## SnSi9 (I-4)
r2SCAN results
volume of the unit cell: 426.1 Å³
number of formula units Z: 2

## antiperovskite Sr₃SnO
PBEsol results
volume of the unit cell (5 atoms): 131.9 Å³

## trigonal PrPa₂O₆ (P-3m1)
r2SCAN results
volume of the unit cell: 125.3 Å³
number of formula units Z: 1

## trigonal MgCdSTe (P3m1)
PET-OMat-S+D3(BJ) (machine-learned potential) results
volume of the unit cell: 114.6 Å³
number of formula units Z: 1

## Y2PbC (P63/mmc)
r²SCAN+SOC results
volume of the unit cell (8 atoms): 182.9 Å³

## monoclinic ZrTeS₄ (P2/m)
rVV10 results
volume of the unit cell: 145.6 Å³
number of formula units Z: 1

## tetragonal ordered In₀.₅Ga₀.₅S (I4/mcm)
r2SCAN results
volume of the unit cell: 366.6 Å³
number of atoms in the cell: 16
volume per atom: 22.91 Å³

## hexagonal CaNi₃Ge₂ (P6₃/mmc)
r2SCAN results
volume of the unit cell (Z = 2): 186.0 Å³

## orthorhombic Ta₂HfMoP₄ (Pmm2)
MACE-MPA-0 (machine-learned potential) results
volume of the unit cell (8 atoms): 123.0 Å³
volume per atom: 15.38 Å³

## tetragonal Ca₄As₂S (I-42d)
r²SCAN+rVV10 results
volume of the unit cell (Z = 4): 678.4 Å³
volume per atom: 24.23 Å³

## rhombohedral AgCu₃O₂ (R-3m)
vdW-DF-cx results
volume of the unit cell (hexagonal axes): 253.2 Å³
number of atoms in the cell: 18
volume per atom: 14.07 Å³

## guanajuatite (Bi₂Se₃)
r2SCAN results
volume of the unit cell: 594.5 Å³
number of atoms in the cell: 20
volume per atom: 29.73 Å³

## CaZn (Pnma)
r2SCAN results
volume of the unit cell: 210.2 Å³
number of atoms in the cell: 8

## tetragonal HfIr (P4/mmm)
GAM results
volume of the unit cell (Z = 1): 34.93 Å³

## Au3Sn2In (P-6m2)
PET-OMat-S (machine-learned potential) results
volume of the unit cell (6 atoms): 142.5 Å³

## L12 LuAl₃
r2SCAN results
volume of the unit cell (4 atoms): 72.10 Å³